Sc2Co2Si (Immm) | DFT-r2SCAN | energy above hull 84 meV/atom | cohesive energy 4.94 eV/atom | states at Fermi level 0.50 per eV per atom | unenhanced Sommerfeld coefficient 5.95 mJ/(mol K²) | density 5.13 g/cm³
tetragonal Cu₅AuGe₂ (I4/mmm) | DFT-r2SCAN | energy above hull 109 meV/atom | cohesive energy 3.74 eV/atom | states at Fermi level 0.31 per eV per atom | unenhanced Sommerfeld coefficient 5.76 mJ/(mol K²) | density 10.22 g/cm³ | formation energy with spin-orbit coupling 0.083 eV/atom